Calculated properties

[DFT (r2SCAN)] post-perovskite manganese(III) oxide (space group Cmcm): volume of the unit cell (Z = 4) = 189.6 Å³
[DFT (r2SCAN)] K2NaCdF6 (space group I4/m): volume of the unit cell = 312.7 Å³, number of formula units Z = 2
[DFT (r2SCAN)] Pd4ZnIn3 (space group P4/mmm): volume of the unit cell (Z = 1) = 133.0 Å³, volume per atom = 16.62 Å³
[DFT (r2SCAN)] Y3Ir (space group Pnma): volume of the unit cell = 434.7 Å³, number of atoms in the cell = 16
[DFT (PBE)] YSc5Ga3 (space group P6322): volume of the unit cell (Z = 2) = 386.3 Å³, volume per atom = 21.46 Å³
[BEEF-vdW] Sr2ZnMoN4 (space group P21/m): volume of the unit cell = 245.3 Å³, number of formula units Z = 2, volume per atom = 15.33 Å³
[PET-OMat-S (machine-learned potential)] MoWPd4 (space group Pmmn): volume of the unit cell (12 atoms) = 181.7 Å³
[SevenNet-0 (machine-learned potential)] AlInO3 (space group R32): volume of the unit cell (hexagonal axes, Z = 6) = 327.4 Å³